First-principles data

formula & space group & theory & result \\
\hline
barium gadolinium indium telluride Ba2GdInTe5 & Cmc21, orthorhombic & optB86b-vdW & unit cell volume (36 atoms) 1300 Å³; volume per atom 36.11 Å³ \\
intermetallic FeCo6Ga5 & P-3m1, trigonal & r²SCAN & unit-cell volume 139.0 Å³; number of atoms in the cell 12 \\
intermetallic VIr7 & Fm-3m, cubic & rSCAN & unit-cell volume (Z = 4) 451.3 Å³ \\
SnSiO4 & P2, monoclinic & rigid-ion Morse (force field) & cell volume 288.6 Å³; number of formula units Z 3; volume per atom 16.04 Å³ \\